Compound  Symmetry  Theory  Result
monoclinic C$_{18}$H$_{9}$Cl$_{2}$F$_{3}$N$_{4}$O  P2$_{1}$  r2SCAN+rVV10  theoretical least direct gap 2.66 eV
Ba2SrSi6O12N2  P-3  hybrid DFT (HSE06)  theoretical least direct gap 6.54 eV; theoretical band gap with spin-orbit coupling 6.34 eV
trigonal nickel hexachlorostannate (NiSnCl$_{6}$)  P-31c  hybrid DFT (HSE06)  theoretical least direct gap 4.11 eV; theoretical band gap with spin-orbit coupling 4.09 eV
Sr3CrTi2O9  C2/m  hybrid DFT (HSE06)  theoretical least direct gap 1.94 eV
Fr2CoS2  Ibam  hybrid DFT (HSE06)  theoretical least direct gap 3.12 eV; theoretical band gap with spin-orbit coupling 3.11 eV
triclinic Bi$_{4}$Nb$_{2}$O$_{11}$  P-1  hybrid DFT (HSE06)  theoretical least direct gap 3.52 eV; theoretical band gap with spin-orbit coupling 3.43 eV; theoretical least direct gap with spin-orbit coupling 3.47 eV
rhombohedral K$_{4}$ZnCl$_{6}$  R-3c  hybrid DFT (HSE06)  theoretical least direct gap 5.82 eV; theoretical band gap with spin-orbit coupling 5.75 eV
triclinic Ta$_{2}$Mo$_{2}$O$_{11}$  P-1  HSEsol  theoretical least direct gap 3.10 eV; theoretical band gap with spin-orbit coupling 3.07 eV; density 5.98 g/cm³; energy above competing phases 14 meV/atom
monoclinic Hf$_{3}$SnO$_{8}$  P2  hybrid DFT (HSE06)  theoretical least direct gap 5.63 eV
rhombohedral Y$_{6}$UO$_{12}$  R-3  hybrid DFT (HSE06)  theoretical least direct gap 3.80 eV; theoretical band gap with spin-orbit coupling 3.64 eV; theoretical least direct gap with spin-orbit coupling 3.67 eV
rhombohedral AcMg$_{3}$P$_{3}$  R-3  hybrid DFT (HSE06)  theoretical least direct gap 2.37 eV; theoretical band gap with spin-orbit coupling 1.98 eV; theoretical least direct gap with spin-orbit coupling 2.36 eV
monoclinic C$_{2}$H$_{6}$KNO$_{4}$S$_{2}$  P2$_{1}$/c  hybrid DFT (HSE06)  theoretical least direct gap 7.35 eV; theoretical band gap with spin-orbit coupling 7.24 eV